DFT results

[DFT-HSE06] ordered Hf₀.₅Zr₀.₅O₂ (space group Pc), substitutional Ta impurity at the Hf site next to the O vacancy (Ta(Hf)–V(O)), an ordered alloy (remark: some electrons of Ta_Hf–v_O(-5) may be the host's own; Ta_Hf–v_O(-5) may not be converged): total spin moment for q = -5 = 0 μ_B